First-principles data

Task: estimate the r²SCAN result for ZrB2 in P6/mmm (on the lattice of TaB2).
Answer: density of states within about 0.2 eV of the Fermi energy 0.096 states/eV per atom

Q: What does SevenNet-l3i5 (machine-learned potential) give for Mg2ZnO3 in P-3m1?
A: The enthalpy of formation is -2.24 eV/atom.

Task: estimate the r²SCAN result for H2LuMn4Si2 in P42/mnm.
Answer: enthalpy of formation -0.37 eV/atom

Q: What does EAM (force field) give for a (110) slab of CoFePd2 in Pmmm (8.7 Å thick film)?
A: The surface energy γ is 1.62 J/m2.

Q: What does r²SCAN give for CrO4Pd in Cmcm?
A: The mass per unit volume is 4.76 g/cm³ and the atomization energy per atom is 4.47 eV/atom.

Q: What does GGA-PBE give for Al8Mo3 in C2/m?
A: The mass per unit volume is 5.01 g/cm³, the energy relative to the most stable decomposition products is -16 meV/atom, the atomization energy per atom is 4.54 eV/atom and the Fermi-level density of states is 0.04 per eV per atom.
Experimentally, it has a density of 5.049 g/cm³ (monoclinic, phase stable above 1403 K, X-ray).

Q: What does r2SCAN+rVV10 give for Cu2O in Pn-3m?
A: The mass per unit volume is 6.27 g/cm³ and the atomization energy per atom is 4.18 eV/atom.
In experiments on it, the density is 6 g/cm³ (293 to 298 K) and the cohesive energy is 3.8 eV per atom (heat of atomization of crystalline solid).

Q: What does r2SCAN+rVV10 give for ordered Cd0.5Zn0.5Te in P-4m2?
A: The mass per unit volume is 5.76 g/cm³, the energy relative to the most stable decomposition products is 12 meV/atom and the atomization energy per atom is 2.52 eV/atom.

Q: What does PET-OMAD-S (machine-learned potential) give for rutile GeO2 in P42/mnm (+3% biaxial strain in the (100) plane)?
A: The ΔE vs. the undeformed cell is 20.33 meV/atom and the mean in-plane stress σ∥ (positive = tensile) is 11.33 GPa.

Task: estimate the r2SCAN+rVV10 result for pyrite-type PtSb2 in Pa-3.
Answer: mass per unit volume 10.71 g/cm³, energy relative to the most stable decomposition products -199 meV/atom, atomization energy per atom 4.43 eV/atom and Fermi-level density of states 0.04 per eV per atom
As measured, it has a density of 10.91 g/cm³ (geversite, pyrite type).

Q: What does WC give for GaN3Sc2 in Immm?
A: The electron effective mass is 0.37 m₀.

Task: estimate the GGA-PBEsol result for rh-indium oxide (remark: doubtful).
Answer: εs 13.2

Q: What does r2SCAN+rVV10 give for GeTeTh in Pnma?
A: The enthalpy of formation is -1.13 eV/atom.

Q: What does r²SCAN give for strontium metavanadate in Cmc21?
A: The compression modulus is 56 GPa.

Task: estimate the PBE+D3(BJ) result for a sheet of Janus PtSSe in P3m1 (2 layers).
Answer: cleavage energy 0.71 J/m2

Task: estimate the r2SCAN+rVV10 result for O8S3 in P1.
Answer: atomic volume 15.4 Å³ per atom